Computed values

In2Pb5 [R-3m] by DFT (LDA) -> volume of the conventional unit cell (hexagonal axes, 21 atoms) 600.0 Å³
Sr2HfRuO6 [P4/mbm] by PET-MAD-S 1.6 (machine-learned potential) -> volume of the unit cell 256.0 Å³, number of atoms in the cell 20, volume per atom 12.80 Å³
HfHCl [R-3m] by r2SCAN+rVV10 -> unit cell volume (hexagonal axes, Z = 6) 261.5 Å³
CdHg2Zn3Te6 [P3m1] by DFT-PBEsol -> unit cell volume 373.0 Å³, number of atoms in the cell 12
Pb2CdI6 [P-31m] by r2SCAN+D3(BJ) -> unit cell volume 369.8 Å³, number of formula units Z 1
Li2WO4-I by HSE06+D3 -> volume of the unit cell (hexagonal axes) 1648 Å³, number of formula units Z 18
FePd3Ni2 [P2/m] by DFT-r2SCAN -> volume of the unit cell 78.90 Å³, number of atoms in the cell 6, volume per atom 13.15 Å³
MnP-type PdGe [Pnma] by DFT-PBE -> unit-cell volume 132.3 Å³, number of atoms in the cell 8
NaMn2AsTe [P2_1/m] by r2SCAN+rVV10 -> unit cell volume 239.4 Å³, number of atoms in the cell 10, volume per atom 23.94 Å³
HfZr2GeS8 [C222] by DFT-PBEsol -> unit cell volume 561.5 Å³, number of atoms in the cell 24, volume per atom 23.40 Å³
NbMo3Co4Si4 [P1] by DFT-r2SCAN -> unit cell volume (12 atoms) 146.4 Å³, volume per atom 12.20 Å³
Cu2CdSiS4 [I-42m] by r2SCAN+rVV10 -> unit-cell volume (16 atoms) 301.6 Å³
TiSe2 [R-3m] by r2SCAN+rVV10 -> cell volume V (hexagonal axes) 403.5 Å³, number of atoms in the cell 18, volume per atom 22.42 Å³
Ta2CSeS [P321] by optB88-vdW -> cell volume V 1208 Å³, number of formula units Z 14
SiSn [P-6m2] by DFT-HSE06 -> unit cell volume 108.0 Å³, number of formula units Z 2, volume per atom 26.99 Å³
Al3BP3Sb [P3m1] by AM05 -> unit-cell volume (8 atoms) 159.8 Å³
Ba8Sr8HfTi15O48 [Imm2] by r2SCANh -> unit-cell volume 1994 Å³, number of formula units Z 2
NbMnFe [Imma] by DFT-HSE06 -> unit cell volume (Z = 4) 150.3 Å³
HfTaCN [P3m1] by DFT-PBE -> unit-cell volume (4 atoms) 47.55 Å³
Ti3SiO8 [C2/m] by DFT-PBEsol -> volume of the unit cell 234.1 Å³, number of atoms in the cell 24
In4PSb3 [Cm] by DFT-PBEsol -> conventional cell volume 514.1 Å³, number of atoms in the cell 16, volume per atom 32.13 Å³
Ga2PAs [P3m1] by DFT-PBEsol -> unit cell volume 85.30 Å³, number of formula units Z 1, volume per atom 21.32 Å³
AlPdNiIn [F-43m] by DFT-PBEsol -> unit cell volume (16 atoms) 234.1 Å³
MoFeBe [Imma] by DFT-r2SCAN -> unit cell volume 138.1 Å³, number of atoms in the cell 12, volume per atom 11.51 Å³